formula & functional & remark & n-SBH [eV] & p-SBH [eV] \\
\hline
Im-3m Cs(110) on P63/mmc MnTe(10-10) & r2SCAN+rVV10 with HSE06 band edges & this method failed a lab check: a barrier's change between two metals on one substrate & 0.26 & 0.80 \\